Simulation summary

Compound  Space group  Functional  Result
Ag-Au-Al compound Ag2Au2Al  #12  EAM (force field)  unit-cell volume (Z = 2) 167.9 Å³; volume per atom 16.79 Å³
Sr-Mg-Au compound SrMg2Au  #63  r²SCAN+SOC  volume of the conventional unit cell 416.9 Å³; number of atoms in the cell 16; volume per atom 26.05 Å³
Sc2Ti3CN4  Cmcm  r2SCAN  unit cell volume (Z = 4) 413.2 Å³
Sr5PbTe6  P-31m  PBEsol  volume of the conventional unit cell 434.8 Å³; number of atoms in the cell 12; volume per atom 36.23 Å³